DFT results

Within r2SCAN, Nb5Ga13 (Cmmm) is found to have an interband contribution to ε2 at 0.5 eV of 21, an interband contribution to ε2 at 0.75 eV of 19, an interband contribution to ε2 at 1 eV of 18, an interband contribution to ε2 at 1.25 eV of 15, an interband contribution to ε2 at 1.5 eV of 14 and an interband contribution to ε2 at 2 eV of 22.